BaIn6Sn2 in P4/mmm by r2SCAN → mean atoms-in-molecules (AIM) basin volume for Ba 30.2 Å3, mean atoms-in-molecules (AIM) basin volume for In 27.6 Å3, mean atoms-in-molecules (AIM) basin volume for Sn 35.1 Å3
La<sub>2</sub>CuZn<sub>7</sub> in P-4m2 by r2SCAN → unscreened plasma frequency 4.43 eV, Fermi-surface rms average of v<sub>F</sub> 5.07 ×10⁵ m/s, ρλ 13.8 ×10⁻¹⁶ Ω m², smallest intraband plasma frequency 3.77 eV, maximum Drude plasma frequency 4.73 eV, resistivity–mean free path product along the best axis 11.8 ×10⁻¹⁶ Ω m²
MoB(110)/Sr(111) interface by r2SCAN+rVV10 → work of separation (WoS) 2.12 J m⁻², work of adhesion (lesser of the work of separation and twice the metal surface energy) 0.86 J m⁻², Young contact angle θ<sub>Y</sub> 0 deg, interfacial separation 2.24 Å
CaRhIrAs<sub>2</sub> in I-4m2, 193Ir Mössbauer spectrum by r2SCAN → Ir isomer shift relative to Ir metal -0.66 mm/s
LiAg2SbSeS3 in Pc by HSE06 → computed direct gap E<sub>g</sub>^dir 1.75 eV
tetragonal BiOI in P4/nmm by r2SCANh → formation energy per atom -1.02 eV per atom
SrMgP<sub>2</sub>O<sub>7</sub> in P2<sub>1</sub>/c by r2SCAN → net magnetization 0.00 μ_B/atom
PbCd2Te3 in Cc by mTASK → m<sub>e</sub>* 0.45 m0
Cs<sub>2</sub>CuP in Cmcm by r2SCAN+rVV10 → K/μ 3.45, speed of longitudinal sound waves 2.58 km s⁻¹, speed of sound (transverse waves) 1.18 km s⁻¹, v<sub>m</sub> 1.33 km s⁻¹, Debye temp. 125 K, glass limit of κ<sub>lat</sub> 0.27 W/(m K)
tetragonal SnO<sub>2</sub>(100) contacted by tetragonal Ta<sub>3</sub>B<sub>2</sub>(100), fit 2 by r2SCAN+rVV10 with HSE06 band edges (remark: this method failed a lab check: a barrier's change between two metals on one substrate) → electron injection barrier -0.218 eV, hole injection barrier 3.07 eV
BiMgO<sub>2</sub>F in P4mm, T/K = 300 by r2SCAN+rVV10 → phonon frequency at which cumulative κ<sub>lat</sub> reaches 50% of the total 41 cm^-1, phonon frequency at which cumulative κ<sub>lat</sub> reaches 90% of the total 302 cm^-1
K2Fe(CO3)2 in C2/m by r2SCAN+U shifted to the HSE06 gap → long-wavelength refractive index 1.67, high-frequency dielectric constant 2.79, refractive index n (λ = 589 nm) 1.69, static electronic birefringence 0.173, birefringence Δn at 589 nm 0.186, Abbe value 47
La2Pd4Ge3P in P-4m2 by r2SCAN → atomic volume 19.2 Å^3/atom
HfZrAu<sub>2</sub>Ga<sub>2</sub> in P-6m2 by r2SCAN → avg. Bader charge (Hf) 1.81 e, avg. Bader charge (Zr) 1.56 e, avg. Bader charge (Au) -1.53 e, avg. Bader charge (Ga) -0.16 e
bilayer with WTeSe on top of PtTe<sub>2</sub> by r2SCAN+rVV10 → interlayer binding energy 16.0 meV/Å², interlayer spacing 3.63 Å, interface dipole 0.0360 eV
Sn<sub>4</sub>SbAsSe<sub>2</sub> in P2/m by r2SCAN+rVV10 → density of states at the Fermi energy including spin-orbit interaction 0.57 per eV per atom